{"compound": "monoclinic TiNbO4", "space_group": "P21, No. 4", "method": "r2SCAN+U", "total magnetic moment [μB per formula unit]": 1.00}
{"compound": "ZrV2O5", "space_group": "P21/c", "method": "hybrid DFT (HSE06)", "net magnetic moment [μB/formula unit]": 0.00}
{"compound": "orthorhombic ZrVCo", "space_group": "Amm2, No. 38", "method": "DFT (r2SCAN)", "magnetic moment per formula unit [μB]": 0.00}
{"compound": "tetragonal Ni3Te", "space_group": "I4/mmm, No. 139", "method": "DFT (r2SCAN)", "remark": "the magnetic order is undecided", "magnetic moment [μB per formula unit]": 0.00}
{"compound": "orthorhombic TlCoHfF7", "space_group": "Cmcm, No. 63", "method": "DFT (r2SCAN)", "remark": "another spin order may be lower", "magnetic moment [μB per formula unit]": 3.0}
{"compound": "monoclinic NaAlSi2S6", "space_group": "Cc, No. 9", "method": "DFT (r2SCAN)", "total magnetic moment [μB per formula unit]": 0.00}
{"compound": "tetragonal rutile vanadium(IV) oxide", "method": "DFT (r2SCAN)", "magnetic moment per formula unit [μB]": 1.00}
{"compound": "orthorhombic CsBeSbSe3", "space_group": "Cmc21, No. 36", "method": "r2SCAN+rVV10", "magnetic moment [μB/formula unit]": 0.00}
{"compound": "hexagonal CsFeSiO4", "space_group": "P63, No. 173", "method": "DFT (PBE)", "net moment per formula unit [μB]": 0.00}
{"compound": "Co2Cu5", "space_group": "C2/m", "method": "hybrid DFT (HSE06)", "remark": "doubtful: the cells may be in different spin or electronic states, so their differences needn't come from the stated change; another spin order may be lower", "net moment per formula unit [μB]": 3.81}
{"compound": "Li2MnAuF8", "space_group": "P-1", "method": "r2SCAN+U+rVV10", "remark": "the magnetic order is undecided", "magnetic moment [μB/formula unit]": 0.00}
{"compound": "orthorhombic NbNiP", "space_group": "Pnma, No. 62", "method": "DFT (PBE)", "net magnetic moment [μB/formula unit]": 0.00}
{"compound": "cubic Sm3CBi", "space_group": "Pm-3m, No. 221", "method": "DFT (r2SCAN)", "remark": "4f moments left out", "magnetic moment per formula unit [μB]": 0.00}
{"compound": "monoclinic ScZrAl19B42", "space_group": "Pm, No. 6", "method": "DFT (r2SCAN)", "net magnetic moment [μB per formula unit]": 0.00}
{"compound": "trigonal NaInF4", "space_group": "P3, No. 143", "method": "DFT (r2SCAN)", "total magnetic moment [μB/formula unit]": 0.00}
{"compound": "BaPb4O5", "space_group": "P4/n", "method": "HSEsol", "magnetic moment per formula unit [μB]": 0.00}
{"compound": "Li9Cu7Te8", "space_group": "F-43m", "method": "r2SCAN+rVV10", "net moment per formula unit [μB]": 0.00}
{"compound": "trigonal TiVSeTe3", "space_group": "P3m1, No. 156", "method": "DFT (LDA)", "remark": "another spin order may be lower", "total magnetic moment [μB/formula unit]": 0.61}
{"compound": "tetragonal ZnAl2Si2", "space_group": "P42/nmc, No. 137", "method": "DFT (r2SCAN)", "total spin moment [μB/formula unit]": 0.00}
{"compound": "orthorhombic TbCo4Ga", "space_group": "Cmmm, No. 65", "method": "DFT (r2SCAN)", "remark": "4f moments left out", "total spin moment per formula unit [μB]": 0.00}
{"compound": "orthorhombic RbSrPSe2S2", "space_group": "Pnma, No. 62", "method": "r2SCAN+rVV10", "magnetic moment [μB per formula unit]": 0.00}
{"compound": "Ti2CoGa3", "space_group": "P63/mmc", "method": "DFT (r2SCAN)", "net moment per formula unit [μB]": 2.72}
{"compound": "HgAs2", "space_group": "I4122", "method": "DFT (r2SCAN)", "magnetic moment per formula unit [μB]": 0.00}
{"compound": "hexagonal K6CdO4", "space_group": "P63mc, No. 186", "method": "DFT (r2SCAN)", "magnetic moment per formula unit [μB]": 0.00}